Simulation summary

Q: What does anisotropic Eliashberg theory in PBEsol give for LaTcRuSi2 (I-4m2)?
A: The superconducting critical temperature T$_{c}$ (anisotropic Migdal–Eliashberg) is 0.9 K.

Q: What does anisotropic Eliashberg theory in PBEsol give for CuTe (F$\bar{4}$3m)?
A: The superconducting critical temperature T$_{c}$ (anisotropic Migdal–Eliashberg) is 1.1 K.

Q: What does anisotropic Eliashberg theory in PBEsol give for Ba$_{2}$SnSb$_{2}$ (Immm)?
A: The superconducting critical temperature T$_{c}$ (anisotropic Migdal–Eliashberg) is 3.0 K.

Task: estimate the anisotropic Eliashberg theory in PBEsol result for NbC (P6$_{3}$/mmc).
Answer: superconducting critical temperature T$_{c}$ (anisotropic Migdal–Eliashberg) 10.5 K
When NbC (B1 (NaCl), Fm-3m) is measured, the superconducting temperature is 11.1 K (maximum reported, may be off-stoichiometric).

Q: What does anisotropic Eliashberg theory in PBEsol give for HgPb$_{2}$ (I4/mmm)?
A: The superconducting critical temperature T$_{c}$ (anisotropic Migdal–Eliashberg) is 3.4 K.

Task: estimate the anisotropic Eliashberg theory in PBEsol result for half-Heusler HfRuSb.
Answer: superconducting critical temperature T$_{c}$ (anisotropic Migdal–Eliashberg) 2.4 K

Task: estimate the anisotropic Eliashberg theory in PBEsol result for HfTi$_{2}$N$_{3}$ (P$\bar{3}$m1).
Answer: superconducting critical temperature T$_{c}$ (anisotropic Migdal–Eliashberg) 7.5 K

Task: estimate the anisotropic Eliashberg theory in PBEsol result for ordered AcHgIn$_{0.5}$Ga$_{2.5}$ (P$\bar{4}$m2).
Answer: superconducting critical temperature T$_{c}$ (anisotropic Migdal–Eliashberg) 0.0 K